DFT results

According to r²SCAN+rVV10, AlSb (110) [F-43m] with a BiAlO3 (11-20) [R3c] overlayer has a shortest film–substrate distance of 1.76 Å.

According to r²SCAN+rVV10, Te (10-10) [P3121] with a TbTe (100) [Fm-3m] overlayer has a shortest film–substrate distance of 2.99 Å and a dipole-induced potential shift at the interface of -1.56 eV.